DFT results

Compound	Symmetry	Method	Result
Lu2Ge2O7	C2/m	r2SCAN	unit cell volume 298.5 Å³; number of atoms in the cell 22; volume per atom 13.57 Å³
MgPt2Cd	I4/mmm, tetragonal	r2SCAN+SOC	unit cell volume (8 atoms) 130.1 Å³